Calculated properties

We ran r2SCAN+rVV10 on ScSbO<sub>4</sub> (space group Cmmm) and found that its volume of the unit cell is 141.4 Å³ and its number of formula units Z is 2.
When InAl<sub>3</sub>P<sub>3</sub>Sb (space group Pmm2) is calculated with GGA-PBEsol, the cell volume V (8 atoms) is 188.8 Å³ and the volume per atom is 23.59 Å³.
We ran r²SCAN on Sc<sub>2</sub>Co<sub>3</sub>Ga (space group R-3m) and found that its unit-cell volume (hexagonal axes) is 249.4 Å³ and its number of atoms in the cell is 18.
We ran HSE12 on Ir<sub>5</sub>Ni (space group P4/mmm) and found that its unit-cell volume (Z = 1) is 80.04 Å³ and its volume per atom is 13.34 Å³.
When In<sub>3</sub>GaSb<sub>4</sub> (space group R3m) is calculated with GGA-PBEsol, the volume of the unit cell (hexagonal axes, 24 atoms) is 794.9 Å³ and the volume per atom is 33.12 Å³.
We ran MS2 on Nb2MoRh (space group Fm-3m) and found that its cell volume is 260.3 Å³, its number of formula units Z is 4 and its volume per atom is 16.27 Å³.
When TaPd (space group P4/mmm) is calculated with r²SCAN, the unit cell volume (Z = 1) is 32.09 Å³ and the volume per atom is 16.04 Å³.
We ran PET-MAD-S 1.6 (machine-learned potential) on Y<sub>2</sub>PdGe (space group P2<sub>1</sub>/m) and found that its unit cell volume is 183.5 Å³, its number of formula units Z is 2 and its volume per atom is 22.94 Å³.
We ran MACE-MPA-0+D3(BJ) (machine-learned potential) on AlPTeSe<sub>3</sub> (space group P1) and found that its unit cell volume is 164.0 Å³, its number of atoms in the cell is 6 and its volume per atom is 27.33 Å³.
We ran PET-MAD-S 1.6 (machine-learned potential) on AlIn<sub>2</sub>GaN<sub>4</sub> (space group Pm) and found that its unit cell volume (8 atoms) is 105.2 Å³.
When Hg<sub>5</sub>STe<sub>4</sub> (space group R3m) is calculated with LDA, the unit cell volume (hexagonal axes) is 954.4 Å³ and the number of formula units Z is 3.
When MoNi<sub>5</sub> (space group P-1) is calculated with HSE, the unit-cell volume (Z = 1) is 66.73 Å³.
When TlBiSe2 (space group R-3m) is calculated with vdW-DF-C09, the volume of the unit cell (hexagonal axes) is 352.5 Å³, the number of formula units Z is 3 and the volume per atom is 29.37 Å³.
When Sc<sub>2</sub>Ge<sub>2</sub>Se<sub>5</sub> (space group P-3m1) is calculated with LDA, the unit cell volume is 199.5 Å³ and the number of atoms in the cell is 9.
When GeZrO3 (space group P4mm) is calculated with MACE-MPA-0 (machine-learned potential), the unit-cell volume (5 atoms) is 73.24 Å³.
We ran HSE on Ga$_2$MoVHf$_2$ (space group P-4m2, tetragonal) and found that its unit cell volume is 101.9 Å³, its number of formula units Z is 1 and its volume per atom is 16.99 Å³.
We ran r2SCAN+SOC on InAt (space group Fm-3m) and found that its cell volume V (Z = 4) is 354.7 Å³ and its volume per atom is 44.33 Å³.
When FeNi2Al3 (space group P-3m1) is calculated with r²SCAN, the cell volume is 71.10 Å³ and the number of formula units Z is 1.
When Cs<sub>2</sub>TiF<sub>6</sub> (space group Fm-3m) is calculated with SCAN, the conventional cell volume (Z = 4) is 720.5 Å³.
We ran r²SCAN on Sc<sub>3</sub>Sb<sub>2</sub>S (space group P-3m1) and found that its conventional cell volume (Z = 1) is 136.2 Å³.
We ran rVV10 on PtTeS<sub>4</sub> (space group P-1) and found that its unit cell volume (Z = 1) is 135.3 Å³.
When Zn<sub>2</sub>GaAl<sub>3</sub>O<sub>8</sub> (space group R-3m) is calculated with GGA-PBE, the unit cell volume (hexagonal axes) is 424.0 Å³ and the number of atoms in the cell is 42.
When Ag<sub>5</sub>SbS<sub>4</sub> (space group Cmc2<sub>1</sub>) is calculated with HSE, the unit-cell volume is 895.6 Å³ and the number of formula units Z is 4.
When ZrNi<sub>4</sub>Zn (space group F-43m) is calculated with r²SCAN, the cell volume V is 301.7 Å³ and the number of formula units Z is 4.